First-principles data

| Formula | Symmetry | System | Method | Tr(κph)/3 at T = 300 K from the phonon Boltzmann equation at the r2SCAN level, with one atomic species assigned a different mass [W/m-K] | Largest eigenvalue of κ_lat (r2SCAN, phonon BTE, T = 300 K, one element's mass altered) [W/m-K] | Lattice thermal conductivity along the least conductive direction at 300 K (BTE, r2SCAN, one element's atomic mass modified) [W/m-K] | Ratio of maximum to minimum directional lattice thermal conductivity at 300 K from the Boltzmann transport equation with r2SCAN and an altered atomic mass for one element | Mean phonon thermal conductivity of the isotopically pure crystal at 300 K from the Boltzmann transport equation in r2SCAN, with the mass of one element altered [W/m-K] | r²SCAN BTE mode-averaged phonon linewidth normalized by frequency at 300 K with mass substitution on one element [%] |
|---|---|---|---|---|---|---|---|---|---|
| Al2SiO5 | Pnnm | temperature: 300, mass of: O, mass: 4.0 | Boltzmann equation in r²SCAN, with O's mass set to 4 | 20.45 | 25.54 | 14.24 | 1.79 | 20.55 | 1.60 |
| InGaO3 II | - | temperature: 300, grain: 20, mass of: In, mass: 45.0 | Boltzmann equation in r²SCAN, with In's mass set to 45 | 24.96 | 26.37 | 22.13 | 1.19 | 25.14 | 1.40 |
| Ga6MoO12 | R-3 | temperature: 300, mass of: Ga, mass: 27.0 | Boltzmann equation in r²SCAN, with Ga's mass set to 27 | 3.70 | 3.99 | 3.55 | 1.13 | 3.70 | 5.99 |
| CaGa4O7 | C2/c | temperature: 300, mass of: Ca, mass: 87.6 | Boltzmann equation in r²SCAN, with Ca's mass set to 87.6 | 6.39 | 8.28 | 5.34 | 1.55 | 6.43 | 1.30 |